compound & symmetry & theory & result \\
\hline
BaZrO3 & I4/mcm & r²SCAN & conventional cell volume 297.3 Å³; number of atoms in the cell 20 \\
hexagonal lithium peroxide & - & CAM-B3LYP & conventional cell volume 63.12 Å³; number of atoms in the cell 8 \\
trigonal barium zirconium sulfide (BaZrS3) & P3m1, No. 156 & GGA-PBEsol & conventional cell volume 123.8 Å³; number of atoms in the cell 5; volume per atom 24.76 Å³ \\
rhombohedral LiNaPb2Cl6 & R3, No. 146 & GGA-PBEsol & conventional cell volume (hexagonal axes, 30 atoms) 784.7 Å³; volume per atom 26.16 Å³ \\
orthorhombic MnCu3As2 & Pmma, No. 51 & r²SCAN & conventional cell volume 175.0 Å³; number of formula units Z 2 \\
HfTeCl2 & R3m & rev-vdW-DF2 & conventional cell volume (hexagonal axes) 270.6 Å³; number of formula units Z 3; volume per atom 22.55 Å³ \\
Ba3Sr2Ca & Cmmm & r²SCAN & conventional cell volume (Z = 2) 700.4 Å³; volume per atom 58.37 Å³ \\
MnFe2ZnN & P4/mmm & r2SCAN+rVV10 & conventional cell volume 56.55 Å³; number of formula units Z 1 \\